Simulation summary

formula & symmetry & method & result \\
\hline
RuSbS & F4̄3m & GGA-PBE & unit cell volume 1064 Å³; number of atoms in the cell 48; volume per atom 22.16 Å³ \\
Sn₂Cu₅Ag & Amm2 & GGA-PBE & unit-cell volume 248.2 Å³; number of atoms in the cell 16; volume per atom 15.51 Å³ \\
Zr6CrBi2 & P-62m & r²SCAN & cell volume V (Z = 1) 205.4 Å³; volume per atom 22.82 Å³ \\
rutile germania & P4₂/mnm & HSE & unit cell volume (6 atoms) 55.62 Å³ \\
sodium manganese dioxide & P1̄ & PET-OMat-S (machine-learned potential) & unit cell volume 45.36 Å³; number of atoms in the cell 4 \\
HgCsBr₃ & Pm3̄m & optB88-vdW & volume of the unit cell 176.5 Å³; number of atoms in the cell 5 \\
CoFe₂O₃ & I4/mmm & PET-OMat-S (machine-learned potential) & volume of the unit cell 124.8 Å³; number of formula units Z 2 \\
IrCoGe₂ & P2₁/m & r²SCAN & cell volume V (Z = 2) 115.4 Å³; volume per atom 14.42 Å³ \\
VTiZr₂Si₄ & Pmm2 & r²SCAN & volume of the unit cell (8 atoms) 130.0 Å³ \\
ZnHg₂Se₂Te & I4̄m2 & r2SCAN+SOC & volume of the conventional unit cell (Z = 2) 344.5 Å³; volume per atom 28.71 Å³ \\
Ti₂HfN₃Br₃ & P2₁/m & GGA-PBE & unit-cell volume (18 atoms) 402.1 Å³ \\
GaSc₃Y₂N₆ & Pm & PET-OMAD-S (machine-learned potential) & unit-cell volume 143.0 Å³; number of formula units Z 1 \\